First-principles data

At the the Boltzmann equation for a metal (r2SCAN, scaled by Ziman's formula, with PBEsol's spin-orbit correction) level, Th5Sc3 in Cmmm (spin-orbit: if heavy) shows a phonon-limited electrical resistivity at 77 K from the Ziman formula of 19.89 micro-ohm cm.